Computed values

When Li2TiWO6 [P4/m, tetragonal] is calculated with revPBE, the volume of the conventional unit cell is 110.0 Å³, the number of formula units Z is 1 and the volume per atom is 11.00 Å³. When zinc-blende gallium(III) antimonide is calculated with PET-OMAD-S (machine-learned potential), the volume of the conventional unit cell is 228.1 Å³ and the number of formula units Z is 4.